Computed values

| Compound | Space group | Method | Result |
|---|---|---|---|
| orthorhombic Rh-Au-In compound Rh₆AuIn₅ | Cmmm | DFT (r2SCAN) | resistivity–mean free path product along the worst axis 24.8 ×10⁻¹⁶ Ω m² |
| hexagonal Sc-Ir-Cu-Al compound Sc₃IrCu₂Al₃ | P6̄2m | DFT (r2SCAN) | resistivity–mean free path product along the worst axis 19.2 ×10⁻¹⁶ Ω m² |
| orthorhombic Ca-Rh-Au compound CaRhAu | Imma | DFT (r2SCAN) | resistivity–mean free path product along the worst axis 15.1 ×10⁻¹⁶ Ω m² |
| Sc5Cu2Bi | I4/mcm | DFT (r2SCAN) | resistivity–mean free path product along the worst axis 31.3 ×10⁻¹⁶ Ω m² |
| tetragonal magnesium cobalt ruthenium carbide (MgCoRu₂C) | P4/mmm | DFT (r2SCAN) | resistivity–mean free path product along the worst axis 19.4 ×10⁻¹⁶ Ω m² |
| La3Ag2Zn2 | Immm | DFT (r2SCAN) | resistivity–mean free path product along the worst axis 31.7 ×10⁻¹⁶ Ω m² |
| rhombohedral Sr-Au-Sn compound SrAu₉Sn₂ | R3̄m | DFT (r2SCAN) | resistivity–mean free path product along the worst axis 22.8 ×10⁻¹⁶ Ω m² |
| Sc4CuC2 | Cmcm | DFT (r2SCAN) | resistivity–mean free path product along the worst axis 73.8 ×10⁻¹⁶ Ω m² |
| orthorhombic Mg-Rh-Ga compound Mg₃Rh₃Ga | Cmmm | DFT (r2SCAN) | resistivity–mean free path product along the worst axis 18.5 ×10⁻¹⁶ Ω m² |
| Zr2Pd2Ag | P4/mbm | DFT (r2SCAN) | resistivity–mean free path product along the worst axis 14.2 ×10⁻¹⁶ Ω m² |
| Ba2Au6InSi | R-3m | DFT (r2SCAN) | resistivity–mean free path product along the worst axis 30.5 ×10⁻¹⁶ Ω m² |
| triclinic SrCa₇Mn₆Ti₂O₂₂ | P1 | r²SCAN+U | resistivity–mean free path product along the worst axis 141 ×10⁻¹⁶ Ω m²; spin polarization of the current 100 % |
| Sc2TaPt9 | P4/mmm | DFT (r2SCAN) | resistivity–mean free path product along the worst axis 29.9 ×10⁻¹⁶ Ω m² |
| rhombohedral strontium platinum silicide (Sr₃Pt₇Si₂) | R3̄m | DFT (r2SCAN) | resistivity–mean free path product along the worst axis 28.4 ×10⁻¹⁶ Ω m² |
| orthorhombic vanadium tungsten germanide (V₆W₅Ge) | Immm | DFT (r2SCAN) | resistivity–mean free path product along the worst axis 14.9 ×10⁻¹⁶ Ω m² |
| Sr2NiRuIn4 | Amm2 | DFT (r2SCAN) | resistivity–mean free path product along the worst axis 35.0 ×10⁻¹⁶ Ω m² |
| Mo2IrB2 | P4/mbm | DFT (r2SCAN) | resistivity–mean free path product along the worst axis 25.1 ×10⁻¹⁶ Ω m² |
| tetragonal La-Pd-Cu compound La₄PdCu | P4/mcc | DFT (r2SCAN) | resistivity–mean free path product along the worst axis 29.6 ×10⁻¹⁶ Ω m² |
| tetragonal Sr-Zn-Ga-Sn compound Sr₂Zn₄GaSn₃ | P4̄m2 | DFT (r2SCAN) | resistivity–mean free path product along the worst axis 93.0 ×10⁻¹⁶ Ω m² |
| orthorhombic Ca-Ni-Cu compound Ca₂Ni₃Cu₄ | Fmmm | DFT (r2SCAN) | resistivity–mean free path product along the worst axis 19.1 ×10⁻¹⁶ Ω m² |
| orthorhombic Y-Ni-Pt compound Y₂NiPt₂ | Immm | DFT (r2SCAN) | resistivity–mean free path product along the worst axis 18.1 ×10⁻¹⁶ Ω m²; spin polarization of the current 14 % |
| monoclinic Zr-Ta compound Zr₅Ta | Cm | DFT (r2SCAN) | resistivity–mean free path product along the worst axis 17.3 ×10⁻¹⁶ Ω m² |
| rhombohedral Mg-Rh-Zn-Ga compound MgRh₂Zn₂Ga₂ | R3̄m | DFT (r2SCAN) | resistivity–mean free path product along the worst axis 16.3 ×10⁻¹⁶ Ω m² |
| BaMgIn | C2/m | DFT (r2SCAN) | resistivity–mean free path product along the worst axis 35.9 ×10⁻¹⁶ Ω m² |